Computed values

Task: estimate the DFT (r2SCAN) result for Mo6Ta(11-20) surface (R-3, rhombohedral) (17.6 Å thick film).
Answer: mean nearest-neighbour distance 2.661 angstrom, vertical distance between the film's topmost and bottommost nuclei 16.58 angstrom and shortest interatomic distance 2.594 angstrom

Task: estimate the DFT (PBEsol) result for ZrNiSi2 (Pmn21) (remark: without LO-TO splitting).
Answer: highest phonon wavenumber at q = 0 (without LO–TO splitting) 416 1/cm